According to r2SCAN, a random alloy of Ta1.5V0.5GaC [P63/mmc] has a mixing energy of 13.6 meV per atom, an enthalpic interaction parameter of 0.145 eV per shared site, a mass density of 11.53 g/cm³ and a relative volume deviation from Vegard's law of 0.7 %.
At the r2SCAN level, a random alloy of Sc0.25Mg0.75B2 [P6/mmm, hexagonal] shows a mixing energy of -0.6 meV per atom, an enthalpic interaction parameter of -0.010 eV per shared site, a mass density of 2.92 g/cm³ and a relative volume deviation from Vegard's law of 0.1 %.